Simulation summary

K₃SbS₄ (I-43m, no. 217) / r²SCAN+rVV10 / energy above the convex hull: 6 meV per atom / atomization energy per atom: 3.31 eV/atom / mass density: 2.72 g cm⁻³ / E_form (SOC): -1.071 eV/atom
CsLaSiSe₄ (P2₁, no. 4) / r²SCAN+rVV10 / energy above the convex hull: 0.0 meV per atom / atomization energy per atom: 4.49 eV/atom / mass density: 4.68 g cm⁻³
CaGa₂VO₆ (C2/c, no. 15) / r²SCAN+U / energy above the convex hull: 89 meV per atom / mass density: 4.16 g cm⁻³
Rb₂CaCrCl₆ (I4/mmm, no. 139) / r²SCAN+U+rVV10 / energy above the convex hull: 21 meV per atom / mass density: 2.87 g cm⁻³
PbSnTe₂ (R3m, no. 160) / r²SCAN+rVV10 / energy above the convex hull: 58 meV per atom / atomization energy per atom: 3.22 eV/atom / mass density: 7.06 g cm⁻³ / E_form (SOC): -0.291 eV/atom
CuZn₃W₄O₁₆ (P2, no. 3) / r²SCAN+U / energy above the convex hull: 5 meV per atom / mass density: 7.89 g cm⁻³
Nd4Ni3O8 (I4/mmm) / r²SCAN+U (remark: 4f levels left out) / energy above the convex hull: 134 meV per atom / mass density: 7.38 g cm⁻³ / net magnetisation without the 4f contribution: 0.00 μB per formula unit
La2NI3 (C2/m) / r²SCAN+rVV10 / energy above the convex hull: 55 meV per atom / atomization energy per atom: 4.74 eV/atom / mass density: 5.51 g cm⁻³ / E_form (SOC): -1.793 eV/atom
half-Heusler HfCoBi / r2SCAN meta-GGA / energy above the convex hull: 0.0 meV per atom / atomization energy per atom: 4.78 eV/atom / mass density: 12.74 g cm⁻³ / E_form (SOC): -0.275 eV/atom
Co₃(AsO₄)₂ (I-4, no. 82) / r²SCAN+U / energy above the convex hull: 13 meV per atom / mass density: 5.12 g cm⁻³; vs measured: Co3(AsO4)2 (P21/c): density = 5.2 g/cm³ (single crystal, X-ray density, X-ray diffraction)
UIClF (R3m, no. 160) / r²SCAN+rVV10 / energy above the convex hull: 10 meV per atom / atomization energy per atom: 4.95 eV/atom / mass density: 6.46 g cm⁻³ / E_form (SOC): -2.485 eV/atom
Ba₂P₂TeO₉ (P-1, no. 2) / r2SCAN meta-GGA / energy above the convex hull: 0.0 meV per atom / atomization energy per atom: 5.37 eV/atom / mass density: 4.69 g cm⁻³ / E_form (SOC): -2.603 eV/atom
LiCa₂PaS₅ (Cmc2₁, no. 36) / r²SCAN+rVV10 / energy above the convex hull: 83 meV per atom / atomization energy per atom: 5.13 eV/atom / mass density: 3.59 g cm⁻³ / E_form (SOC): -1.990 eV/atom
Li₂AgP₄O₁₂ (P-1, no. 2) / r2SCAN meta-GGA / energy above the convex hull: 0.0 meV per atom / atomization energy per atom: 4.97 eV/atom / mass density: 3.08 g cm⁻³
K₂MnZr₂Se₆ (C2/m, no. 12) / r²SCAN+rVV10 / energy above the convex hull: 0.0 meV per atom / atomization energy per atom: 4.52 eV/atom / mass density: 4.34 g cm⁻³
ordered Mg₀.₅Hg₀.₅Se (Cm, no. 8) / r²SCAN+rVV10 / energy above the convex hull: 58 meV per atom / atomization energy per atom: 2.80 eV/atom / mass density: 6.38 g cm⁻³ / E_form (SOC): -0.809 eV/atom